First-principles data

LuCuS2 in Pnma, No. 62 was studied in DFT-r2SCAN, where its ωLO,max equals 372 cm-1.

MgHgZn2Se4 in I-42m, No. 121 was studied in r2SCAN and r2SCAN+rVV10, where its ωLO,max equals 329 cm-1.

BiMgO3 in R-3, No. 148 was studied in DFT-r2SCAN, where its ωLO,max equals 632 cm-1.

blossite (Cu2V2O7) was studied in PBEsol+U, where its ωLO,max equals 999 cm-1.

Sc2VMoO6 in R3 was studied in r2SCAN+U and HSE06, where its ωLO,max equals 705 cm-1.

Rb2Ga2P2S9 in Pmn21 was studied in r2SCAN and r2SCAN+rVV10, where its ωLO,max equals 659 cm-1.

LiZnPS4 in I-4, No. 82 was studied in DFT-r2SCAN, where its ωLO,max equals 585 cm-1.

SrFeSbO5 in C2/c, No. 15 was studied in r2SCAN+U and HSE06, where its ωLO,max equals 812 cm-1.

NiTiTeO6 in P-31c, No. 163 was studied in r2SCAN+U and HSE06, where its ωLO,max equals 757 cm-1.

Within DFT-r2SCAN, Ba3Ga10GeO20 in C2/m, No. 12 is found to have an ωLO,max of 850 cm-1.

Within r2SCAN+U and HSE06, RbCr(C2O4)2·2H2O in C2/m, No. 12 is found to have an ωLO,max of 3304 cm-1.

MgPt3O6 in Cmmm, No. 65 was studied in DFT-r2SCAN, where its ωLO,max equals 737 cm-1.

Sr3Mn2TaO9 in P-3m1, No. 164 was studied in r2SCAN+U and HSE06, where its ωLO,max equals 788 cm-1.

Zn2GeSiP4 in I-4, No. 82 was studied in DFT-r2SCAN, where its ωLO,max equals 487 cm-1.

Within DFT-r2SCAN, TiFeRuGe in F-43m, No. 216 is found to have an ωLO,max of 350 cm-1.

tetragonal CsPb2Cl5 in I4/mcm was studied in r2SCAN and r2SCAN+rVV10, where its ωLO,max equals 221 cm-1.